Formula; Symmetry; Method; Result
Y-Sc-Zn compound YSc4Zn5; P4/mmm, No. 123; r2SCAN meta-GGA; "imaginary part of the interband dielectric function at 0.5 eV 17; imaginary part of the interband dielectric function at 0.75 eV 6.0; imaginary part of the interband dielectric function at 1 eV 6.0; imaginary part of the interband dielectric function at 1.25 eV 16; imaginary part of the interband dielectric function at 1.5 eV 22; imaginary part of the interband dielectric function at 2 eV 17"
platinum silver phosphide (Pt5AgP); P4/mmm, No. 123; r2SCAN meta-GGA; "imaginary part of the interband dielectric function at 3 eV 12; imaginary part of the interband dielectric function at 5 eV 6.4"